Calculated properties

r2SCAN meta-GGA run on chromium nickel antimonide (CrNiSb2) (P-3m1, #164) (remark: metallic, and in good metals electrons carry most of the heat) finished: B/G ratio = 1.83, speed of sound (longitudinal) = 4.52 km/s, transverse elastic wave velocity v_t = 2.54 km/s, average sound speed v_avg = 2.83 km/s, Debye temperature θ_D = 315 K, lower limit of lattice thermal conductivity = 0.75 W m-1 K-1
r2SCAN meta-GGA run on LaPd2Ga5 (Immm) (remark: metallic, and in good metals electrons carry most of the heat) finished: B/G ratio = 2.42, speed of sound (longitudinal) = 4.38 km/s, transverse elastic wave velocity v_t = 2.26 km/s, average sound speed v_avg = 2.53 km/s, Debye temperature θ_D = 285 K, lower limit of lattice thermal conductivity = 0.71 W m-1 K-1
r2SCAN meta-GGA run on Y2CoRhGa4 intermetallic (Amm2, #38) (remark: metallic, and in good metals electrons carry most of the heat) finished: B/G ratio = 3.52, speed of sound (longitudinal) = 4.33 km/s, transverse elastic wave velocity v_t = 1.96 km/s, average sound speed v_avg = 2.21 km/s, Debye temperature θ_D = 253 K, lower limit of lattice thermal conductivity = 0.68 W m-1 K-1
r2SCAN meta-GGA run on La4Ag2ZnAl intermetallic (R-3m, #166) (remark: metallic, and in good metals electrons carry most of the heat) finished: B/G ratio = 3.09, speed of sound (longitudinal) = 3.36 km/s, transverse elastic wave velocity v_t = 1.60 km/s, average sound speed v_avg = 1.79 km/s, Debye temperature θ_D = 177 K, lower limit of lattice thermal conductivity = 0.40 W m-1 K-1